{"formula": "tetragonal SrRuO₃", "sg": "I4/mcm", "xc": "HSE06", "unit-cell volume (Z = 4) [Å³]": 238.9}
{"formula": "Ti-Pt compound TiPt", "sg": "Pnma", "xc": "r2SCAN", "unit-cell volume [Å³]": 129.1, "number of atoms in the cell": 8, "volume per atom [Å³]": 16.14}
{"formula": "VTcOsGe", "sg": "F-43m", "xc": "r2SCAN", "volume of the unit cell [Å³]": 217.8, "number of formula units Z": 4}
{"formula": "zinc-blende HfC", "sg": "F-43m", "xc": "PBE", "cell volume V (Z = 4) [Å³]": 128.0, "volume per atom [Å³]": 16.01}
{"formula": "L21 Co₂FeGa", "xc": "PBEsol", "conventional cell volume [Å³]": 179.2, "number of atoms in the cell": 16}
{"formula": "lithium tin bromide LiSnBr₃", "sg": "R3c", "xc": "r2SCAN", "unit cell volume (hexagonal axes) [Å³]": 908.7, "number of atoms in the cell": 30, "volume per atom [Å³]": 30.29}
{"formula": "Ga₄TeSe₂S", "sg": "P3m1", "xc": "LDA", "unit cell volume (8 atoms) [Å³]": 192.0}
{"formula": "niobium sulfide Nb₂S₅", "sg": "C2/c", "xc": "PET-OMat-S (machine-learned potential)", "unit-cell volume [Å³]": 703.8, "number of atoms in the cell": 28}
{"formula": "Ga₂SeS", "sg": "P3m1", "xc": "rVV10", "unit cell volume [Å³]": 191.7, "number of formula units Z": 2}
{"formula": "magnesium zinc tungsten nitride MgZn₂WN₄", "sg": "I4̄2m", "xc": "r2SCAN", "cell volume V (Z = 2) [Å³]": 197.9}
{"formula": "CdZn₅S₅Se", "sg": "P3m1", "xc": "r2SCAN", "cell volume (12 atoms) [Å³]": 251.9}
{"formula": "MgLu2SiO6", "sg": "R-3", "xc": "PBEsol", "cell volume (hexagonal axes) [Å³]": 302.9, "number of formula units Z": 3}
{"formula": "Ta3Mo4Cr", "sg": "P4/mmm", "xc": "SevenNet-0 (machine-learned potential)", "unit cell volume (8 atoms) [Å³]": 130.5}
{"formula": "Ca-Ni-Ga compound Ca₂Ni₁₆Ga", "sg": "R3m", "xc": "r2SCAN", "unit cell volume (hexagonal axes) [Å³]": 710.8, "number of atoms in the cell": 57}
{"formula": "lutetium aluminum tantalum oxide LuAlTa₂O₈", "sg": "Imm2", "xc": "PBEsol", "cell volume V [Å³]": 276.0, "number of formula units Z": 2, "volume per atom [Å³]": 11.50}
{"formula": "LaNiAs", "sg": "I41md", "xc": "SevenNet-0 (machine-learned potential)", "unit cell volume [Å³]": 250.7, "number of atoms in the cell": 12, "volume per atom [Å³]": 20.89}
{"formula": "RbBe₂BO₃F₂", "sg": "R32", "xc": "PET-OMAD-S (machine-learned potential)", "unit cell volume (hexagonal axes) [Å³]": 341.7, "number of formula units Z": 3}
{"formula": "Ta-Ti-W compound TaTiW₂", "sg": "Fm3̄m", "xc": "EAM (force field)", "unit-cell volume [Å³]": 266.6, "number of atoms in the cell": 16, "volume per atom [Å³]": 16.66}
{"formula": "Ti-Mo-W-Ni compound Ti₄MoWNi₂", "sg": "P4/mmm", "xc": "PBEsol", "unit cell volume [Å³]": 114.6, "number of atoms in the cell": 8, "volume per atom [Å³]": 14.32}
{"formula": "Hg-Sn compound Hg₅Sn", "sg": "R32", "xc": "r2SCAN", "remark": "doubtful: it relaxed to a cell whose proportions differ from the given one's by over 8%", "volume of the unit cell (hexagonal axes) [Å³]": 467.8, "number of atoms in the cell": 18}
{"formula": "Al₃Se₃S", "sg": "R3̄m", "xc": "TM", "unit-cell volume (hexagonal axes, Z = 6) [Å³]": 846.7, "volume per atom [Å³]": 20.16}
{"formula": "stannite Cu₂HgSiTe₄", "sg": "I4̄2m", "xc": "r²SCAN+rVV10", "conventional cell volume (16 atoms) [Å³]": 440.6}
{"formula": "cobalt nickel silicide Co₃NiSi₈", "sg": "Pmmm", "xc": "GFN1-xTB (tight binding)", "unit cell volume (Z = 1) [Å³]": 166.7, "volume per atom [Å³]": 13.89}
{"formula": "Ti-Ir-Au compound TiIrAu", "sg": "C2/m", "xc": "PET-OMAD-S (machine-learned potential)", "cell volume (12 atoms) [Å³]": 185.1}